Computed values

Compound; Symmetry; Case; Method; Remark; Result
barium tin fluoride (Ba4SnF10); I4/m, No. 87; electron carriers; r2SCAN+SOC; -; "absolute Seebeck coefficient S(T = 900 K) at doping level N = 1e+18 cm⁻³ -743 μV/K; absolute Seebeck coefficient S(T = 900 K) at doping level N = 1e+19 cm⁻³ -544 μV/K; absolute Seebeck coefficient S(T = 900 K) at doping level N = 1e+20 cm⁻³ -346 μV/K; absolute Seebeck coefficient S(T = 900 K) at doping level N = 1e+21 cm⁻³ -146 μV/K"
cotunnite HfO2; Pnma; Ag substituting for Hf, 1 in 8; mBEEF; -; "total spin moment per cell 1 Bohr magnetons; maximum spin magnetic moment on a single atom 0.256 Bohr magnetons"
chalcopyrite AgInTe2; -; -; r2SCAN+SOC; The undoped crystal's own electrons and holes change the coefficient by 10 μV/K or more up to 10¹⁸ per cm³ at 600 K and up to 10¹⁹ at 900 K, and the second set's often at heavier doping and lower temperature too. Those values, of which some even have their sign reversed, hang on the gap, and on giving electrons and holes the same relaxation time. r2SCAN usually makes a gap too narrow. HSE06 gives these bands a gap of 0.79 eV; "undoped conductivity σ divided by scattering time τ at 300 K 0.00031 ×10¹⁸ per Ω m s; undoped conductivity σ divided by scattering time τ at 600 K 0.047 ×10¹⁸ per Ω m s; undoped conductivity σ divided by scattering time τ at 900 K 0.31 ×10¹⁸ per Ω m s"
Fe2Pd7 intermetallic; P-31m, No. 162; -; EAM (force field); -; lowest Γ-point phonon frequency excluding acoustic modes (imaginary reported as negative) 76.97 cm⁻¹
MnRuRhSi; F-43m; -; r2SCAN meta-GGA; -; formation energy -0.64 eV per atom
columbite CoNb2O6; -; temperature: 300 K; r2SCAN+U; -; "cubic force at classical thermal amplitudes (% of harmonic) 15; 4ph percentage of the scattering rate of heat-carrying modes 4; percentage contribution of tunneling to thermal conductivity 12"
samarium oxysulfide (01-11)/barium orthotitanate (001) junction; -; -; r2SCAN+rVV10; -; "ideal work of separation (W_sep) 0.747 J/m2; minimum interfacial distance 2.33 Å; potential step due to the interface dipole 1.55 eV"
C12H34Gd2N2O26P4; P-1, No. 2; -; r2SCAN+rVV10 shifted to the HSE06 gap; -; "refractive index at 589 nm for light polarized at 36° to a 1.58; refractive index (589 nm, 30° from c) 1.61; RI at 589 nm (vibration direction 44° from b) 1.63"